DFT results

Calculations on CrMo₄V₄ [I4/mmm] with r2SCAN yield a Drude plasma energy ħΩ_p of 6.01 eV, a Fermi velocity vF (rms) of 5.45 ×10⁵ m/s, a ρλ of 7.97 ×10⁻¹⁶ Ω m², a minimum unscreened plasma frequency of 5.48 eV, a largest principal plasma frequency of 6.95 eV and a best-axis ρλ of 6.26 ×10⁻¹⁶ Ω m².
Calculations on Al₃MnSc₃Ge₂ [P6̄2m] with r2SCAN yield a Drude plasma energy ħΩ_p of 1.97 eV, a Fermi velocity vF (rms) of 2.19 ×10⁵ m/s, a ρλ of 30.8 ×10⁻¹⁶ Ω m², a minimum unscreened plasma frequency of 1.74 eV, a largest principal plasma frequency of 2.37 eV and a best-axis ρλ of 22.9 ×10⁻¹⁶ Ω m².
With r2SCAN, we obtain for PdRhRuTa [Pmmm] a Drude plasma energy ħΩ_p of 5.30 eV, a Fermi velocity vF (rms) of 4.99 ×10⁵ m/s, a ρλ of 9.46 ×10⁻¹⁶ Ω m², a minimum unscreened plasma frequency of 4.67 eV, a largest principal plasma frequency of 6.00 eV and a best-axis ρλ of 7.41 ×10⁻¹⁶ Ω m².
With r2SCAN, we obtain for Ir₉RuCr₂ [P4/mmm] a Drude plasma energy ħΩ_p of 5.49 eV, a Fermi velocity vF (rms) of 4.66 ×10⁵ m/s, a ρλ of 8.29 ×10⁻¹⁶ Ω m², a minimum unscreened plasma frequency of 3.36 eV, a largest principal plasma frequency of 6.29 eV and a best-axis ρλ of 6.31 ×10⁻¹⁶ Ω m².